Calculations on CsRbSn2O3 (space group R-3m) with QSGW with the vertex yield a vertex-corrected QSGW band gap of 3.13 eV and a vertex-corrected QSGW direct band gap of 3.13 eV.